Calculated properties

Q: What does PBEsol give for the (100) surface of tetragonal GaCuSrSi2 (space group I-4m2, #119) (4.3 Å film)?
A: The work function is 3.61 eV.

Task: estimate the PBEsol result for the (110) surface of tetragonal AgSc3Mg4 (space group P4/mmm, #123) (12.3 Å film).
Answer: work function 3.81 eV

Task: estimate the r2SCAN result for the (101) surface of orthorhombic Pt2NiHf3 (space group Cmcm, #63) (no spin).
Answer: work function 4.10 eV

Q: What does r2SCAN give for the (012) surface of orthorhombic PtPdMn (space group Pnma, #62)?
A: The work function is 4.67 eV.

Q: What does PBEsol give for the (110) surface of cubic InPdRhY (space group F-43m, #216) (7.0 Å film)?
A: The work function is 3.79 eV.

Task: estimate the r2SCAN result for the (111) surface of cubic ZnNi2Fe (space group Fm-3m, #225).
Answer: work function 4.50 eV

Q: What does r2SCAN+SOC give for the (100) surface of LaPtGa3 (space group I4mm) (4.3 Å film)?
A: The work function is 4.11 eV.

Task: estimate the r2SCAN result for the (110) surface of cubic CuAg2Mg (space group Fm-3m, #225) (8.9 Å film) (remark: doubtful: the k-mesh, or the interpolation on it, may be too coarse).
Answer: work function 4.12 eV

Task: estimate the r2SCAN result for the (10-10) surface of kappa-phase Mo4Zr9B (terminated by a half-occupied layer of Zr over B).
Answer: work function 3.63 eV

Task: estimate the r2SCAN result for the (11-20) surface of hexagonal TaHfB4 (space group P6/mmm, #191) (7.8 Å film).
Answer: work function 4.88 eV

Q: What does r2SCAN give for the (100) surface of tetragonal Nb4SiSeS3 (space group I4/mcm, #140)?
A: The work function is 5.53 eV.

Task: estimate the HSE06 result for the (010) surface of monoclinic Zn4Au3Mg (space group C2/m, #12) (3.6 Å film) (remark: doubtful).
Answer: work function 4.07 eV